| compound | symmetry | system | functional | remark | result |
|---|---|---|---|---|---|
| O12 Ti3 W2 | No. 60 | - | r²SCAN | - | bulk/shear modulus ratio 1.95; P-wave velocity VP 4.98 km s⁻¹; transverse wave speed cT 2.75 km s⁻¹; vm 3.06 km s⁻¹; Debye temp. 359 K; minimum lattice thermal conductivity κ_min 0.90 W/(m K) |
| Ba4FeRe2O12 | C2/m | - | r2SCAN+U | - | conduction-band effective mass 2.20 m0 |
| C1 Pb1 Y3 | No. 221 | - | MS2 | - | average DOS within approximately ±0.2 eV of the Fermi level 0.471 states/eV per atom |
| rhombohedral perovskite BiAlO3 | - | antisite bismuth on the aluminum sublattice | the study of a defect (r2SCAN, against HSE06's band edges) | - | defect formation energy at mid-gap under the most favorable growth conditions 2.81 eV |
| In5 La1 Rh6 | No. 65 | - | r²SCAN | - | imaginary dielectric function ε2 (interband only) at 0.5 eV 38; imaginary dielectric function ε2 (interband only) at 0.75 eV 32; imaginary dielectric function ε2 (interband only) at 1 eV 31; imaginary dielectric function ε2 (interband only) at 1.25 eV 26; imaginary dielectric function ε2 (interband only) at 1.5 eV 22; imaginary dielectric function ε2 (interband only) at 2 eV 20 |
| Hf1 Ni2 Si2 | No. 139 | - | MACE-MPA-0 (machine-learned potential) | without LO-TO splitting | highest Γ-point phonon frequency 482 cm^-1 |
| Cu1 F6 In1 Li1 | No. 102 | - | r2SCAN shifted to the HSE06 gap | - | long-wavelength limit of the optical refractive index n∞ 1.47; ε∞ 2.16; refractive index at a wavelength of 589 nm 1.48; Δn (long-wavelength limit) 0.006; birefringence at 589 nm 0.006; Abbe's number 85 |
| Hf1 La1 Zn17 | No. 160 | - | r²SCAN | - | reflectance (λ = 450 nm) 66 %; reflectance (λ = 550 nm) 61 %; reflectance (λ = 633 nm) 61 %; reflectance (λ = 650 nm) 62 % |
| Mg2 Nb3 W5 | No. 11 | - | r²SCAN | - | average volume per atom 17 Å3/atom |
| Bi1 In1 S3 | No. 11 | antisite sulfur on the indium sublattice, under the most favorable growth conditions for the defect | r2SCAN+rVV10 with HSE06 band edges | - | defect formation energy with EF halfway between the VBM and CBM 1.55 eV |
| BaMg2Pd2Ga2 | R-3m | - | r²SCAN | - | Ba 5d projected DOS at the Fermi level (states/eV per Ba atom) 0.75; Pd 4d projected DOS at the Fermi level (states/eV per Pd atom) 0.29; Ga 4s projected DOS at the Fermi level (states/eV per Ga atom) 0.046; Ga 4p projected DOS at the Fermi level (states/eV per Ga atom) 0.94 |
| K2SrV4O12 | P4/nbm | - | r²SCAN | - | highest infrared-active longitudinal optical mode frequency 1023 cm^-1 |